1. ordered Na0.5Li0.5SnBr3 (R3, rhombohedral): r²SCAN + spin-orbit coupling hole-band spin splitting 23 meV, valence-band spin-splitting strength αv 0.28 eV Å, conduction-band spin splitting 100 meV, conduction-band spin-splitting constant α 0.56 eV Å
2. platinum(II) sulfide (P42/m, tetragonal): r²SCAN + spin-orbit coupling hole-band spin splitting 0.00 meV, valence-band spin-splitting strength αv 0.00 eV Å, conduction-band spin splitting 0.00 meV, conduction-band spin-splitting constant α 0.00 eV Å
3. Ba1 F1 N1 Sr1 (R3m, rhombohedral): r²SCAN + spin-orbit coupling hole-band spin splitting 76 meV, conduction-band spin splitting 0.00 meV, conduction-band spin-splitting constant α 0.14 eV Å
4. NaHg2AlF8 (C2/m): r²SCAN + spin-orbit coupling hole-band spin splitting 0.00 meV, valence-band spin-splitting strength αv 0.00 eV Å, conduction-band spin splitting 0.00 meV, conduction-band spin-splitting constant α 0.00 eV Å